DFT-r2SCAN predicts that Sc2PdSi3 [Cm] has a CIELAB lightness of 78, a CIE 1976 a* coordinate of -1, a yellowness (b*) of 0.00 and a C*ab of 1.

DFT-HSE06 gives TiPt₄ [R-3m, no. 166] a computed Eg of 0.0 eV.

HSE06+SOC gives the interface of GaAs with InGaP (In content 25%), strained to GaAs (001) a ΔEc (second layer relative to the first layer) of 0.247 eV, a ΔEv (first layer relative to the second layer) of 0.367 eV, a computed bandgap of the first layer of 1.304 eV and a computed bandgap of the second layer of 1.919 eV.

DFT-r2SCAN gives Sc₂Ti₄Al₃C₃ [C2/c, no. 15] an average Bader volume per Sc atom of 11.3 Å^3, an average Bader volume per Ti atom of 10.1 Å^3, an average Bader volume per Al atom of 23.7 Å^3 and an average Bader volume per C atom of 14.3 Å^3.

DFT (LDA) gives Zr₂Sn [I4/mmm, no. 139] an average DOS within approximately ±0.2 eV of the Fermi level of 0.728 states/eV per atom.

r2SCAN+rVV10 predicts that the B2 TiTc(110)/cubic InAs(110) interface (remark: this method failed a lab check: work of separation) has an ideal work of separation (W_sep) of 2.57 J/m^2.

DFT-r2SCAN predicts that Sr₃Ni₄Cu₂P₆ [Immm, no. 71] (remark: metallic, and in good metals electrons carry most of the heat) has a Pugh's ductility index (B/G) of 1.76, a longitudinal sound velocity of 5.25 km s⁻¹, a speed of sound (transverse waves) of 2.99 km s⁻¹, a mean sound velocity vm of 3.32 km s⁻¹, a Debye temperature of 388 K and an amorphous limit of the lattice thermal conductivity of 0.96 W/mK.

DFT-r2SCAN gives BaCa2Ti2H14 [I4/mmm] a vibrational Helmholtz free energy at 50 K of 151 meV/atom, a vibrational Helmholtz free energy at 100 K of 150 meV/atom, a vibrational Helmholtz free energy at 200 K of 146 meV/atom, a vibrational Helmholtz free energy at 298 K of 137 meV/atom, a vibrational Helmholtz free energy at 600 K of 92 meV/atom and a vibrational Helmholtz free energy at 1000 K of -10 meV/atom.